Computed values

Q: What does HSE06+D3 give for trigonal In$_{2}$AlAsSe$_{3}$ [P3m1]?
A: The E$_{form}$ is -0.58 eV per atom.